Computed values

Q: What does r²SCAN give for the 99Ru Mössbauer spectrum of Zr2Ru5GaB2 (P4/mbm)?
A: The mean IS (vs. metallic Ru) is -0.25 mm/s.

Q: What does r²SCAN give for the 99Ru Mössbauer spectrum of Zr5Ru4Al (P4/mmm)?
A: The mean IS (vs. metallic Ru) is -0.04 mm/s.

Q: What does r²SCAN give for the 99Ru Mössbauer spectrum of Ta5Ru6Cu (Immm)?
A: The mean IS (vs. metallic Ru) is -0.10 mm/s.